Calculated properties

Q: What does DFT (r2SCAN) give for Mg6RhAg5 [Immm]?
A: The wavelength (dip in reflectance) is 550 nm and the reflectance (dip in reflectance) is 62 %.